Calculated properties

Task: estimate the r²SCAN+rVV10 with HSE06 band edges result for the Ir(111)–KBr(110) (rock salt structure) interface.
Answer: electron barrier 2.73 eV

Q: What does r²SCAN+rVV10 with HSE06 band edges give for a V_{Se} center in orthorhombic Ba2AlSbSe5 [Cmc21, No. 36] (position 4a, x/a = 0, y/b = 0.29, z/c = 0.01) (remark: further charges may be stable)?
A: The emission width at 300 K (electron capture at charge +1) is 0.41 eV.

Task: estimate the r²SCAN+rVV10 result for trigonal W(PO4)2 [P-3m1, No. 164].
Answer: mean Bader charge (W) 3.32 e, mean Bader charge (P) 3.90 e and mean Bader charge (O) -1.39 e

Task: estimate the DFT (r2SCAN) result for orthorhombic BaCaMnS3 [Pnma, No. 62].
Answer: electron density of states mass 0.74 m_e, effective density of conduction states at 300 K 1.6e+19 per cm³, distance to the next conduction band of its spin 0.04 eV, hole mass 4.9 m_e, hole density of states mass 4.7 m_e and effective density of valence states at 300 K 2.6e+20 per cm³

Task: estimate the r²SCAN+rVV10 result for tetragonal ZrSnPo [P4/nmm, No. 129].
Answer: permittivity at 633 nm (ε1) 15 and permittivity at 633 nm (ε2) 23

Q: What does HSE06+BSE give for tetragonal SrMg2As2 [I4/mmm, No. 139]?
A: The median energy of the optical transitions is 3.615 eV.

Q: What does DFT (r2SCAN) give for hexagonal Ti2CdC [P63/mmc, No. 194]?
A: The volume is 15 Å³ per atom.

Q: What does DFT (r2SCAN) give for hexagonal Hf6PdSn2 [P-62m, No. 189] (remark: metallic, and in good metals electrons carry most of the heat)?
A: The bulk over shear modulus is 2.09, the longitudinal sound speed is 4.16 km/s, the transverse sound speed is 2.25 km/s, the mean sound speed is 2.51 km/s, the Debye temperature is 270 K and the minimum lattice thermal conductivity is 0.63 W/(m K).

Task: estimate the r²SCAN+rVV10 with HSE06 band edges result for the ZnGa2O4(100) [Fd-3m]/Ba2PbO4(001) [I4/mmm] heterojunction.
Answer: valence offset (film less substrate) -2.41 eV and conduction offset (film less substrate) -0.40 eV

Task: estimate the r²SCAN+rVV10 result for monoclinic YBiO [P2/m, No. 10].
Answer: formation energy -2.4 eV per atom

Task: estimate the MACE-MPA-0 (machine-learned potential) result for an Ag_{Hg} center in monoclinic MgHgSe2 [P21/m, No. 11] (substituted fraction x = 1/8) (remark: doubtful).
Answer: substitution energy 0.3 eV

Q: What does r²SCAN with HSE06 band edges give for Li on Ca's site in CaInF5 [C2/c] (in the growth that favours it most) (remark: further charges may be stable)?
A: The formation energy with Fermi level in mid gap is 0.19 eV.

Q: What does vdW-DF-cx give for tetragonal Hf3Si2 [P4/mbm, No. 127]?
A: The density of states within about 0.4 eV of the Fermi level is 0.677 states/eV per atom.

Task: estimate the r²SCAN with HSE06 band edges result for BeTe(001) with a Be overlayer (remark: this method failed a lab check: a barrier's change between two contacts on one III–V crystal; this method failed a lab check: a barrier's change between two nitrides or other such compounds on Si or Ge).
Answer: electron barrier 1.49 eV and hole barrier 0.922 eV

Q: What does DFT-PBEsol give for a neutral Sc vacancy (site 1 of 2) in Sc2In3GaN6 [Pm] (24-atom cell, from the pure elements) (remark: doubtful)?
A: The formation energy is 9.2 eV.

Q: What does DFT (r2SCAN) give for the (21-31) surface of La2Mn3Cu9P7 [P-6] (ending in P over Cu2P, P and LaMnCu3)?
A: The work function is 4.0 eV.